Compound & Symmetry & Method & Remark & Result \\
\hline
orthorhombic sodium tin selenide (NaSn$_3$Se$_4$) & Cmmm & r2SCAN+rVV10 & - & unit-cell volume (Z = 2) 407.5 Å³ \\
orthorhombic Ni$_3$Ge$_2$P & Cmcm & r2SCAN & - & unit-cell volume 317.5 Å³; number of atoms in the cell 24 \\
monoclinic lead niobium oxide (PbNb$_2$O$_6$) & C2/c & r2SCAN & - & unit-cell volume (36 atoms) 476.3 Å³ \\
rhombohedral B$_6$As & R$\bar{3}$m & PBE & - & unit-cell volume (hexagonal axes) 390.9 Å³; number of atoms in the cell 42; volume per atom 9.308 Å³ \\
orthorhombic intermetallic MgPt$_3$Sn$_5$ & Imm2 & r2SCAN & - & unit-cell volume 394.2 Å³; number of formula units Z 2 \\
tetragonal Sr$_2$Ag$_2$SeTeF$_2$ & P4mm & SevenNet-0 (machine-learned potential) & - & unit-cell volume (8 atoms) 175.9 Å³ \\
monoclinic intermetallic FeCoAl$_4$ & C2/m & r2SCAN & - & unit-cell volume (Z = 2) 151.1 Å³ \\
cubic BAs & F$\bar{4}$3m & r2SCAN & - & unit-cell volume 109.4 Å³; number of atoms in the cell 8 \\
hexagonal calcium copper phosphide (CaCuP) & P6$_3$/mmc & r2SCAN & - & unit-cell volume 110.0 Å³; number of atoms in the cell 6 \\
ZrPtSb & F-43m & r2SCAN & - & unit-cell volume (12 atoms) 264.8 Å³ \\
rhombohedral cobalt chromium fluoride (CoCrF$_6$) & R$\bar{3}$ & PBE & - & unit-cell volume (hexagonal axes) 299.8 Å³; number of atoms in the cell 24; volume per atom 12.49 Å³ \\
trigonal Li$_2$ZrF$_6$ & - & LAK & - & unit-cell volume (Z = 1) 98.19 Å³ \\
wurtzite CdSe & - & PBE & - & unit-cell volume 119.4 Å³; number of formula units Z 2 \\
tetragonal calcium lead tin oxide (CaPbSn$_2$O$_6$) & P4/mmm & PBEsol & - & unit-cell volume (Z = 1) 132.7 Å³; volume per atom 13.27 Å³ \\
Y3Ni2Be3Si3 & Imm2 & r2SCAN & - & unit-cell volume 349.8 Å³; number of formula units Z 2 \\
monoclinic Re$_2$SiGe & P2$_1$ & r2SCAN & - & unit-cell volume 113.1 Å³; number of formula units Z 2 \\
orthorhombic intermetallic Hf$_3$MoZn$_2$ & Cmmm & r2SCAN & - & unit-cell volume 433.2 Å³; number of atoms in the cell 24 \\
Sn2WReS8 & Pmm2 & PET-OMat-S (machine-learned potential) & doubtful: the cells may differ in a second way, such as a distortion that only some of them made, so their differences needn't come from the stated change & unit-cell volume (Z = 1) 256.8 Å³ \\
orthorhombic Sr$_6$PbFe$_4$O$_{10}$Br$_4$Cl$_2$ & Pmm2 & r2SCAN+U & - & unit-cell volume (27 atoms) 523.0 Å³; volume per atom 19.37 Å³ \\
orthorhombic indium gallium arsenide (InGaAs$_2$) & Pmn2$_1$ & SCAN & - & unit-cell volume 203.1 Å³; number of formula units Z 2 \\
orthorhombic B$_3$AlNAs$_3$ & Amm2 & HSE06 & - & unit-cell volume (Z = 2) 209.6 Å³ \\
monoclinic sodium copper manganese selenide (NaCuMnSe$_2$) & Cm & SevenNet-0 (machine-learned potential) & - & unit-cell volume (Z = 2) 214.1 Å³ \\
orthorhombic Nb2WCN2 & Ima2, orthorhombic & PBE & - & unit-cell volume (24 atoms) 260.0 Å³ \\
half-Heusler LuNiSb & F-43m & PET-OMAD-S (machine-learned potential) & - & unit-cell volume (Z = 4) 238.6 Å³ \\